1. Ag3As2FrK2 (#166): DFT-HSE06 computed band gap Eg 1.5 eV
2. TlHSO4 (P21/c): r2SCAN+rVV10 Vzz(S) 5.30 ×10²¹ V/m², EFG asymmetry (S) 0.49, S quadrupolar coupling magnitude 8.90 MHz, highest S NQR frequency 4.62 MHz
3. BiNb3Te3 (P63/m): r2SCAN+rVV10 Nb quadrupolar coupling magnitude 27.4 MHz, highest Nb NQR frequency 4.22 MHz, Vzz(Te) -6.25 ×10²¹ V/m², EFG asymmetry (Te) 0.17
4. AsOsZr (#189), (10-10) surface plane, 11.3 Å film: DFT-PBEsol electron work function 3.8 eV
5. BrHPaS (#160): DFT-HSE06 computed Eg (direct) 2.25 eV
6. AsCuZr2 (#38): DFT-r2SCAN V/N 18 A^3/atom
7. pyrochlore Y2Ti2O7 (Fd-3m), O migration by the vacancy mechanism, charge: -2, path: the easiest: r2SCAN on a learned potential's paths migration energy 0.31 eV
8. HfPt2Si2 (#139): DFT-PBEsol minimum optical phonon frequency ω_min at the Γ point (imaginary modes negative) -73.06 1/cm
9. LaS6Y3 (#11), (30-1) surface plane, top layer S, then 2 S: DFT-r2SCAN occupied surface-state energy relative to the VBM 0.49 eV, E_CBM − ESS (lowest unoccupied surface state) 0.21 eV, tensile surface stress τ averaged over in-plane directions 1.0 N/m
10. SiF4 (I-43m), (211) surface: r2SCAN+D4 surface energy γ 0.1 J/m²
11. GeSiSe3 (P-31m), at 300 K: r2SCAN+rVV10 median heat-carrier MFP 34 nm, median group velocity of heat-carrying phonons 2.2 km s⁻¹, median τph (heat carriers) 15 ps
12. GaNb2Rh5 (#55): DFT-r2SCAN Rh–Ga nearest-neighbor distance 2.57 angstrom, Nb–Rh nearest-neighbor distance 2.67 angstrom
13. Mg2MnPt9 (#123): DFT-r2SCAN V/N 15 A^3/atom
14. Ti3TaZn2C2 (P3m1): DFT-PBEsol minimum optical phonon frequency ω_min at the Γ point (imaginary modes negative) 62.55 1/cm
15. Li2YPuF8 (I-4): DFT-r2SCAN computed Eg (direct) 1.01 eV
16. Co3CrZr2 (#166): r2SCAN with spin–orbit coupling magnetocrystalline anisotropy constant 1.32 MJ/m³, magnetic anisotropy ΔE 0.18 meV per magnetic atom, magnetic anisotropy field HK 5.0 T, magnetic hardness parameter √(K/(μ₀M_s²)) 1.93, theoretical (BH)_max 89 kJ/m³, net spin magnetization 0.67 T
17. BaInO4Y (#14): DFT-r2SCAN stiffness coefficient c46 -3.7 GPa
18. IrP2 (P21/c), electrons: r2SCAN with spin–orbit coupling (remark: The undoped crystal's own electrons and holes change the coefficient by 10 μV/K or more up to 10¹⁸ per cm³ at 600 K and up to 10¹⁹ at 900 K, and the second set's often at heavier doping and lower temperature too. Those values, of which some even have their sign reversed, hang on the gap, and on giving electrons and holes the same relaxation time. r2SCAN usually makes a gap too narrow. HSE06 gives these bands a gap of 1.17 eV) Seebeck coefficient S at T = 600 K and doping concentration 1e+18 cm⁻³ -563 uV/K, Seebeck coefficient S at T = 600 K and doping concentration 1e+19 cm⁻³ -376 uV/K, Seebeck coefficient S at T = 600 K and doping concentration 1e+20 cm⁻³ -189 uV/K, Seebeck coefficient S at T = 600 K and doping concentration 1e+21 cm⁻³ -65 uV/K
19. silver tantalate (AgTaO3) (#12), +1.6% biaxial strain in the (010) plane: DFT-PBEsol minimum optical phonon frequency ω_min at the Γ point (imaginary modes negative) 40.11 1/cm, mean high-frequency relative permittivity 5.115, direction-averaged n(0) 2.262
20. CoSi2–InAs (001) interface: DFT-r2SCAN interfacial energy per unit area (γ_int) 1.61 J/m²
21. niobium arsenide (NbAs) (#109): BLYP minimum optical phonon frequency ω_min at the Γ point (imaginary modes negative) 133.5 1/cm
22. BPt2 (#194), F substituting for B (FB), 1 in 8: MS-PBEl DOS near EF (about ±0.4 eV) 0.484 states/eV per atom
23. AgScSe3Sr (#62): DFT-r2SCAN Vzz(Sc) -1.39 ×10²¹ V/m², EFG asymmetry (Sc) 0.56, Sc quadrupolar coupling magnitude 7.41 MHz, highest Sc NQR frequency 1.54 MHz
24. In2SeTe (#187): strained cells' stresses (r2SCAN+rVV10) longitudinal modulus M passed to AMSET 45 GPa
25. LaHfNbO6 (P312): DFT-r2SCAN computed band gap Eg 4.2 eV
26. Al2GeN4Zn (#121), O substituting for N (ON): r2SCAN with HSE06 band edges (remark: further charges may be stable) number of unpaired electrons in the +1 charge state 0.00, number of unpaired electrons in the 0 charge state 1
27. MgNi3Si2 (#12): DFT-r2SCAN bulk modulus 148 GPa
28. TaNi9Ga2 (P4/mmm): DFT-r2SCAN bulk modulus 216 GPa
29. monoclinic CaO5Si2, at 300 K: DFT-r2SCAN 100 × F_cubic/F_harmonic at classical thermal displacements 12, four-phonon scattering as a percentage of all scattering of heat-carrying phonons 4, tunnelling contribution as a percentage of thermal conductivity 5
30. Cs4O4Th (#12): r2SCAN+rVV10 O 2p PDOS per atom integrated over occupied states 5.0, oxygen 2p band centre (filled states only, valence band top at zero) -1.08 eV
31. Ca5MnSe6 (C2/m), Br substituting for Se (site 2 of 2), 1 in 18: PBEsol+DMFT largest lasting magnetic moment of any d shell in the paramagnetic regime 4.868 Bohr magnetons, largest instantaneous d-electron local moment 4.882 Bohr magnetons
32. AsGePSnZn (#1): DFT-PBEsol bulk modulus 65 GPa